{"formula": "RbCaAcCl₆", "sg": "P3̄1c, #163", "xc": "r2SCAN+rVV10", "absolute value of eQV_zz/h at the chlorine nucleus [MHz]": 4.75, "highest-frequency Cl NQR line [MHz]": 2.44}
{"formula": "TiFeCo₂Ir₂Al₂", "sg": "P4̄m2, #115", "xc": "r²SCAN", "main component Vzz of the EFG tensor at Co [×10²¹ V/m²]": -0.22, "absolute value of eQV_zz/h at the cobalt nucleus [MHz]": 2.25}
{"formula": "TiPt₃ on boron arsenide (110)", "xc": "r²SCAN", "interfacial energy [J/m2]": 1.46}
{"formula": "MnTiO₄", "sg": "Cmmm, #65", "xc": "r2SCAN+U", "fully quasiharmonic direction-averaged coefficient of linear thermal expansion at 300 K (r²SCAN+U) [ppm/K]": 5.9, "degree of cancellation of the positive thermal expansivity contribution by negative-γ phonon modes at T = 300 K (Hubbard-corrected r2SCAN) [%]": 2, "κ_lat/α_linear (300 K, r2SCAN+U) [MW/m]": 4.19}
{"formula": "La₂AgSn", "sg": "P4/mmm, #123", "xc": "r²SCAN", "total spin magnetic moment with spin-orbit coupling [μB per formula unit]": 0.47}
{"formula": "SbGaSSe₂", "sg": "R3m, #160", "xc": "HSE06+D3", "atomic volume [Å³ per atom]": 25.9}
{"formula": "KZn₂(BO₃)Cl₂", "sg": "R32, #155", "xc": "r²SCAN", "remark": "signs depend on the cell's orientation", "ionic Pockels tensor component r11^ion [pm/V]": -0.09, "ionic Pockels tensor component r41^ion [pm/V]": 0.14}
{"formula": "CsMnRhCl₆", "sg": "P312, #149", "xc": "HSE", "theoretical min. direct gap [eV]": 3.26}
{"formula": "m-lanthanum vanadate", "case": "missing vanadium atom (Va_V), in the growth that favours it most", "xc": "r2SCAN with HSE06 band edges", "defect formation energy at mid-gap [eV]": 4.58}
{"formula": "AgIn0.233Rh0.767O2", "sg": "R-3m", "case": "random alloy", "xc": "HSE", "Ec(k ≈ (0, 0.31, 0.95)) − E_VBM [eV]": 2.51}
{"formula": "Sn₄BiSb₂", "sg": "R3̄m, #166", "xc": "r2SCAN+rVV10", "imaginary part of the interband dielectric function at 3 eV": 4.4, "imaginary part of the interband dielectric function at 5 eV": 3.2}
{"formula": "Sc4PTe2S", "sg": "P2/m", "xc": "r²SCAN", "elastic modulus c46 [GPa]": 17.3}
{"formula": "Na₅Os₃O₁₂", "sg": "P31m, #157", "case": "189Os Mössbauer spectroscopy", "xc": "r²SCAN", "δ(Os) relative to the ¹⁸⁹Ir source [mm/s]": -1.62}
{"formula": "ordered Rb₀.₅K₀.₅SrSb", "sg": "P4mm, #99", "xc": "GGA-PBEsol", "maximum zone-centre phonon frequency ω_max of the modelled cell [1/cm]": 153.0}
{"formula": "BaSO4", "sg": "Pnma", "xc": "r²SCAN", "εs": 11.0, "lab value": "static permittivity = 7.7 (barite, single crystal, principal axis 3)"}
{"formula": "LaYSe2", "sg": "R-3m", "xc": "r2SCAN+rVV10", "imaginary part of the interband dielectric function at 0.5 eV": 23, "imaginary part of the interband dielectric function at 0.75 eV": 5.8, "imaginary part of the interband dielectric function at 1 eV": 2.7, "imaginary part of the interband dielectric function at 1.25 eV": 2.2, "imaginary part of the interband dielectric function at 1.5 eV": 1.9, "imaginary part of the interband dielectric function at 2 eV": 2.9}
{"formula": "W3Mo", "sg": "Immm", "xc": "r²SCAN", "nearest-neighbour bond length d(W–Mo) [angstrom]": 2.74}
{"formula": "Co₆NiRh", "sg": "P6̄m2, #187", "xc": "r²SCAN", "3d orbital population per Co atom (occupied states)": 7.7, "centroid of the occupied Co 3d PDOS (EF = 0) [eV]": -2.72, "3d orbital population per Ni atom (occupied states)": 8.8, "centroid of the occupied Ni 3d PDOS (EF = 0) [eV]": -2.21, "4d orbital population per Rh atom (occupied states)": 8.4, "centroid of the occupied Rh 4d PDOS (EF = 0) [eV]": -3.18}
{"formula": "BiNiO₃ (bismuth nickelate)", "sg": "P1̄, #2", "xc": "r2SCAN+U", "bulk modulus B [GPa]": 126}
{"formula": "LaRh₂Zn₂B", "sg": "P4/mmm, #123", "xc": "r²SCAN", "real part of the dielectric function at 633 nm": 5.1, "imaginary part of the relative permittivity at 633 nm": 16}
{"formula": "(H3O)Br·H2O", "sg": "P21/c", "xc": "r2SCAN+rVV10", "average electron effective mass [mₑ]": 0.39}
{"formula": "Ti2FeCoSb2", "sg": "I-42d", "case": "(110) surface, 6.2 Å film", "xc": "WC", "E_vac − EF [eV]": 3.98}
{"formula": "Mg₂As₂O₇ (magnesium pyroarsenate)", "sg": "P1̄, #2", "xc": "HSE06+BSE", "binding energy of the lowest zero-momentum exciton [eV]": 1.126, "lowest optically allowed excitonic transition energy [eV]": 4.263, "onset energy of strong light absorption (abs. coeff. 10/μm) [eV]": 4.373, "optical reflectivity at a wavelength of 589 nm [%]": 8.014, "refractive index n (λ = 589 nm)": 1.790}
{"formula": "antipolar orthorhombic hafnia", "xc": "r²SCAN", "hole Fröhlich coupling constant": 4.2, "Fröhlich α for electrons": 2.5}